{"compound": "BiCSc₂", "space_group": "R3̄m", "method": "r2SCAN", "mean Bader basin volume (Sc) [Å³]": 11.1, "mean Bader basin volume (C) [Å³]": 19.2, "mean Bader basin volume (Bi) [Å³]": 34.2}
{"compound": "NaHoS₂(101̄4) [R3̄m] on top of Ge(100) [Fd3̄m]", "method": "r2SCAN+rVV10", "work of separation [J/m²]": 0.978, "shortest distance across [Å]": 2.44, "interface dipole [eV]": -1.42}
{"compound": "As₂Se₃", "space_group": "P1̄", "system": "As_{Se}, on the 2i (0.23, 0.38, 0.24) site", "method": "HSE06", "transition level above valence band (+1/0) [eV]": 0.59, "transition level below conduction band (+1/0) [eV]": 1.32, "transition level above valence band (0/-1) [eV]": 0.98, "transition level below conduction band (0/-1) [eV]": 0.93}
{"compound": "Na3As-type Na₃Sb", "method": "r2SCAN + SOC", "remark": "The undoped crystal's own electrons and holes change the coefficient by 10 μV/K or more up to 10¹⁸ per cm³ at 900 K, and the second set's often at heavier doping and lower temperature too. Those values hang on the gap, and on giving electrons and holes the same relaxation time. r2SCAN usually makes a gap too narrow. HSE06 gives these bands a gap of 0.85 eV", "undoped conductivity over relaxation time (600 K) [×10¹⁸ per Ω m s]": 0.0010, "undoped conductivity over relaxation time (900 K) [×10¹⁸ per Ω m s]": 0.032}
{"compound": "Nb₅V₃", "space_group": "P4/mmm", "method": "HSE06", "lowest optical phonon at the zone centre (negative if imaginary) [cm⁻¹]": -55.37}
{"compound": "LiFePO4", "space_group": "Pnma", "method": "PBE+U", "theoretical least direct gap [eV]": 3.49}
{"compound": "Ag₄MnS₈Y₃", "space_group": "C2/m", "method": "r2SCAN", "remark": "has imaginary modes; may be too low, without LO-TO splitting", "highest phonon frequency [cm-1]": 312}
{"compound": "CsS2O4", "space_group": "P21/c", "method": "r2SCAN", "gap slope with pressure [meV/GPa]": 54.9, "theoretical gap slope with log volume [eV]": -0.72, "theoretical least direct gap slope with log volume [eV]": -0.71, "hydrostatic bulk modulus [GPa]": 13.2}
{"compound": "CaCl₅CoK", "space_group": "C2/c", "method": "r2SCAN+U+rVV10", "volume [Å³ per atom]": 28.1}
{"compound": "MgCu4P3", "space_group": "P4/mmm", "method": "r2SCAN", "interband ε2 (0.5 eV)": 35, "interband ε2 (0.75 eV)": 22, "interband ε2 (1 eV)": 7.0, "interband ε2 (1.25 eV)": 6.5, "interband ε2 (1.5 eV)": 5.2, "interband ε2 (2 eV)": 11}
{"compound": "AlGd₃MgS₇", "space_group": "P6₃", "system": "at T = 300 K", "method": "r2SCAN", "frequency below which heat is carried in 100 nm grains (50%) [cm-1]": 43, "frequency below which heat is carried in 100 nm grains (90%) [cm-1]": 174}
{"compound": "gamma-Ca₂O₄Si", "space_group": "Pnma", "system": "P_{Si}, optimal growth conditions for forming the defect", "method": "r2SCAN with HSE06 band edges", "formation energy with Fermi level at valence band top (charge +1) [eV]": -3.68, "formation energy with Fermi level at valence band top (charge -1) [eV]": 6.37}
{"compound": "As₂IrLaPd", "space_group": "P4/nmm", "method": "r2SCAN", "remark": "metallic, and in good metals electrons carry most of the heat", "bulk over shear modulus": 2.66, "longitudinal sound speed [km/s]": 4.53, "transverse sound speed [km/s]": 2.27, "mean sound speed [km/s]": 2.54, "Debye temperature [K]": 283, "minimum lattice thermal conductivity [W/(m K)]": 0.70}
{"compound": "BiSn3Se6", "space_group": "P21/m", "method": "r2SCAN+rVV10", "states at the Fermi level [per eV per atom]": 0.17}
{"compound": "SnGe3", "space_group": "I-42d", "method": "r2SCAN", "lowest optical phonon at the zone centre (negative if imaginary) [cm⁻¹]": 66.22}
{"compound": "NbReS₄", "space_group": "R3m", "method": "r2SCAN+D3(BJ)", "density of states within about 0.2 eV of the Fermi level [states/eV per atom]": 0.632}
{"compound": "F₅MoNa₂", "space_group": "C2/c", "method": "r2SCAN+U", "hole mass (along c) [m_e]": 7.1, "hole mass (along b) [m_e]": 45}
{"compound": "β-In₀.₂₅Ga₁.₇₅O₃/β-Al₀.₅In₀.₅GaO₃ heterostructure on β-Ga₂O₃(001)", "method": "a dielectric-dependent hybrid + SOC", "remark": "this method failed a lab check: barrier for holes", "hole barrier from the first layer into the second [eV]": -0.165}
{"compound": "Mo5Al", "space_group": "C2/m", "method": "r2SCAN", "interband ε2 (3 eV)": 26, "interband ε2 (5 eV)": 16}
{"compound": "MgAl2O4", "space_group": "Cmcm", "system": "(001) surface, ending in half a plane of O over Al", "method": "r2SCAN", "surface energy [J/m²]": 1.87, "measured": "MgAl2O4 (spinel, Fd-3m): mean surface energy = 1.8 J/m² (surface enthalpy, derived indirectly, oxide melt solution calorimetry)"}
{"compound": "YScSb", "space_group": "P4/nmm", "system": "(101) surface, ending in Sb over Sc", "method": "r2SCAN", "outer atoms move out from slab middle (Sb) [Å]": -0.14}
{"compound": "TiSnO3", "space_group": "P21/m", "system": "Sn vacancy, in the growth that favours it most", "method": "r2SCAN+rVV10 with HSE06 band edges", "remark": "further charges may be stable", "formation energy with Fermi level in mid gap [eV]": 1.17}
{"compound": "MgNi6Zn6", "space_group": "Immm", "method": "r2SCAN", "wavelength (dip in reflectance) [nm]": 440, "reflectance (dip in reflectance) [%]": 46}
{"compound": "BY", "space_group": "R3̄m", "method": "r2SCAN", "resistivity at 300 K [μΩ cm]": 43.0}